DFT results

V₂Pd₈Al [#12]
functional: DFT-r2SCAN
calculated energy band gap: 0.00 eV

HfWMn [Imma]
functional: DFT-r2SCAN
average partial charge on hafnium by Bader partitioning: 1.40 e
average partial charge on tungsten by Bader partitioning: -1.02 e
average partial charge on manganese by Bader partitioning: -0.38 e

W₄Mo₄Cr [#69]
functional: DFT-r2SCAN
bulk modulus K: 291 GPa

CsIn₇S₉ [#59]
functional: r²SCAN+rVV10 shifted to the HSE06 gap
zero-frequency electronic refractive index: 2.48
electronic part of the relative permittivity (εel): 6.17
index of refraction at 589 nm: 2.67
static electronic birefringence: 0.163
Δn(589 nm): 0.262
photon energy at which the direct absorption coefficient reaches 1 μm⁻¹: 2.67 eV

KHgAs [P63/mmc]
functional: r²SCAN+rVV10
imaginary part of the dielectric constant due to interband transitions at 3 eV: 14
imaginary part of the dielectric constant due to interband transitions at 5 eV: 4.2

AuInS [#14], n-type carriers
functional: r²SCAN with spin–orbit coupling
remark: The undoped crystal's own electrons and holes change the coefficient by 10 μV/K or more up to 10¹⁸ per cm³ at 900 K, and the second set's often at heavier doping and lower temperature too. Those values hang on the gap, and on giving electrons and holes the same relaxation time. r2SCAN usually makes a gap too narrow. HSE06 gives these bands a gap of 1.37 eV
Seebeck coefficient α for a doping density of 1e+18/cm³ at 600 K: -626 uV/K
Seebeck coefficient α for a doping density of 1e+19/cm³ at 600 K: -428 uV/K
Seebeck coefficient α for a doping density of 1e+20/cm³ at 600 K: -233 uV/K
Seebeck coefficient α for a doping density of 1e+21/cm³ at 600 K: -81 uV/K

Zr₃Pd₁₂In [#123]
functional: DFT-r2SCAN
formation energy per atom: -0.78 eV/atom

antifluorite Li₂Te
functional: DFT-HSE06
calculated Eg (direct): 3.98 eV
calculated fundamental gap including spin–orbit effects: 2.91 eV
calculated minimum direct band gap with spin-orbit coupling: 3.70 eV